DFT results

Calculations on Cu2VTe3 (C2/m) with r²SCAN yield a Js of 0.13 T and a spin polarization of the density of states at the Fermi level of -6 %.
Calculations on Fe5Si3 (Im-3m) with r²SCAN yield a Js of 0.56 T and a spin polarization of the density of states at the Fermi level of 100 %. As measured, Fe5Si3 (P63/mcm) has a saturation magnetisation of 0.75 T.
Calculations on EuIBr (Pnma) with r2SCAN+rVV10 yield a Js of 0.85 T.
With r²SCAN, we obtain for Fe4Ni5 (I4/mmm) a Js of 1.80 T and a spin polarization of the density of states at the Fermi level of -69 %.